V4Ba3O13 (C2/c), vanadium 2p core state, reference: vanadium, in space group 229 | r2SCAN | E_B referred to the valence-band maximum (VBM) 514.35 eV | XPS binding energy shift 2.25 eV | initial-state contribution to the binding energy shift -0.07 eV | final-state contribution to the core-level shift 2.33 eV
antifluorite magnesium germanide (Fm-3m), magnesium 2p core state, reference: magnesium, in space group 194 | r2SCAN | E_B referred to the valence-band maximum (VBM) 50.08 eV | XPS binding energy shift 0.58 eV | initial-state contribution to the binding energy shift -0.02 eV | final-state contribution to the core-level shift 0.60 eV
WMoSe4 (P-6m2), W 4f7/2 core level | HSE06 | E_B referred to the valence-band maximum (VBM) 31.49 eV
LaPSe4 (P21/m), selenium 3d5/2 core state | HSE06 | E_B referred to the valence-band maximum (VBM) 52.65 eV
NpK3O2F5 (I41/a), oxygen 1s core state | HSE06 | E_B referred to the valence-band maximum (VBM) 527.87 eV
mullite-type Fe4Bi2O9, oxygen 1s core state | HSE06 | E_B referred to the valence-band maximum (VBM) 526.80 eV
CaAl12O19 (P63/mmc), O 1s core level | HSE06 | E_B referred to the valence-band maximum (VBM) 527.90 eV
geikielite (magnesium titanate), oxygen 1s core state, reference: IrO2, in space group 136 | r2SCAN | E_B referred to the valence-band maximum (VBM) 527.53 eV | XPS binding energy shift -2.47 eV | initial-state contribution to the binding energy shift -4.03 eV | final-state contribution to the core-level shift 1.56 eV